r2SCAN meta-GGA predicts that europium stannate pyrochlore has a shear modulus G of 93.8 GPa, a Young's modulus E of 239 GPa, a transverse contraction ratio of 0.27, a density of 7.48 g/cm³, a modulus of hydrostatic compression of 175 GPa and a universal elastic anisotropy index of 0.00.
r2SCAN meta-GGA predicts that Ca3Pt2Zn2P4 (space group P-3m1) has a shear modulus G of 44.0 GPa, a Young's modulus E of 113 GPa, a transverse contraction ratio of 0.29, a density of 5.90 g/cm³, a modulus of hydrostatic compression of 86.4 GPa and a universal elastic anisotropy index of 0.40.
r2SCAN meta-GGA predicts that Ta6Co16Ge7 (space group Fm-3m) has a shear modulus G of 117 GPa and a Young's modulus E of 299 GPa.
r2SCAN meta-GGA gives HoScB4 (space group P6/mmm) a shear modulus G of 183 GPa and a Young's modulus E of 413 GPa.
r2SCAN meta-GGA gives triclinic Al2 As2 Cs2 O9 (space group P-1, triclinic) a shear modulus G of 17.8 GPa, a Young's modulus E of 44.7 GPa, a transverse contraction ratio of 0.25, a density of 3.83 g/cm³, a modulus of hydrostatic compression of 28.3 GPa and a universal elastic anisotropy index of 1.9.
r2SCAN meta-GGA gives hexagonal La1 Ni1 Zn1 (space group P-62m, hexagonal) a shear modulus G of 23.4 GPa, a Young's modulus E of 63.5 GPa, a transverse contraction ratio of 0.36, a density of 7.38 g/cm³, a modulus of hydrostatic compression of 72.9 GPa and a universal elastic anisotropy index of 0.74.
DFT (PBEsol) gives CsTi6O6N3 (space group P-31m) a shear modulus G of 42 GPa and a Young's modulus E of 110 GPa.
r2SCAN meta-GGA predicts that tetragonal Cu1 Hf1 Mo1 (space group P4/nmm, tetragonal) has a shear modulus G of 81.4 GPa, a Young's modulus E of 212 GPa, a transverse contraction ratio of 0.30, a density of 11.6 g/cm³, a modulus of hydrostatic compression of 176 GPa and a universal elastic anisotropy index of 0.03.
r2SCAN meta-GGA predicts that tetragonal Cr4 N1 (space group I41md, tetragonal) has a shear modulus G of 90.8 GPa, a Young's modulus E of 216 GPa, a transverse contraction ratio of 0.19, a density of 6.09 g/cm³, a modulus of hydrostatic compression of 114 GPa and a universal elastic anisotropy index of 0.22.
r2SCAN+rVV10 predicts that tetragonal Bi2 O1 S2 (space group P4/nmm, tetragonal) has a shear modulus G of 31.4 GPa, a Young's modulus E of 82.2 GPa, a transverse contraction ratio of 0.31, a density of 7.63 g/cm³, a modulus of hydrostatic compression of 67.1 GPa and a universal elastic anisotropy index of 2.5.
r2SCAN meta-GGA predicts that orthorhombic In1 La2 Ni2 (space group Cmmm, orthorhombic) has a shear modulus G of 25 GPa and a Young's modulus E of 68 GPa.
r2SCAN meta-GGA gives tetragonal La3 N3 Pd2 Si2 (space group I4/mmm, tetragonal) a shear modulus G of 62.9 GPa, a Young's modulus E of 164 GPa, a transverse contraction ratio of 0.30, a density of 7.04 g/cm³, a modulus of hydrostatic compression of 135 GPa and a universal elastic anisotropy index of 0.41.